Q: What does DFT-r2SCAN give for Ga6P5Sb [Cm]?
A: The unit cell volume (Z = 2) is 519.3 Å³.

Task: estimate the DFT-PBE result for β-Ga2O3 [C2/m].
Answer: cell volume (Z = 4) 220.1 Å³

Task: estimate the DFT-r2SCAN result for Li2IrN [P4/mmm].
Answer: cell volume 64.84 Å³ and number of atoms in the cell 4

Q: What does SevenNet-0 (machine-learned potential) give for La2TiScO6 [P4/mmm]?
A: The unit cell volume (10 atoms) is 129.5 Å³.

Q: What does HSE12 give for C38-type MnGeAl?
A: The unit cell volume (Z = 2) is 86.73 Å³.

Q: What does DFT-PBE give for Mo2Ru2NiSi4 [P3m1]?
A: The unit cell volume is 139.7 Å³ and the number of formula units Z is 1.

Q: What does PET-OMat-S (machine-learned potential) give for Cu2CrSiSe4 [Pmn21]?
A: The volume of the conventional unit cell is 352.0 Å³, the number of formula units Z is 2 and the volume per atom is 22.00 Å³.

Q: What does r²SCAN+D3(BJ) give for In2TlAl2Sb5 [Imm2]?
A: The unit-cell volume (Z = 2) is 652.1 Å³ and the volume per atom is 32.61 Å³.

Task: estimate the PET-OMat-S (machine-learned potential) result for KBaAs [F-43m].
Answer: volume of the conventional unit cell (12 atoms) 486.7 Å³

Q: What does r²SCAN+D3(BJ) give for Zr2TaSe5Te [Cm]?
A: The conventional cell volume (Z = 2) is 454.3 Å³.

Q: What does DFT (LDA) give for CO2 [P42/mnm]?
A: The conventional cell volume is 74.05 Å³ and the number of formula units Z is 2.

Q: What does DFT-r2SCAN give for NbO2 [C2/m]?
A: The unit cell volume (24 atoms) is 316.0 Å³.

Task: estimate the optB86b-vdW result for Mg5TiSn2 [C222].
Answer: unit cell volume (16 atoms) 338.8 Å³

Task: estimate the DFT-PBEsol result for InGa3PSb3 [Pmm2].
Answer: cell volume V 221.4 Å³ and number of formula units Z 1

Task: estimate the HSE12s result for MnIrCoPb [Imm2].
Answer: unit cell volume 130.8 Å³ and number of atoms in the cell 8

Task: estimate the DFT-r2SCAN result for NiPtO3 [R3c].
Answer: unit cell volume (hexagonal axes, 30 atoms) 310.8 Å³